DFT results

A neutral missing Cu atom in orthorhombic TiCu₄ (Pnma, #62) (site 4c at 0.17 0.25 0.7, Cu-rich) was studied in r²SCAN, where its energy of formation equals 1.2 eV.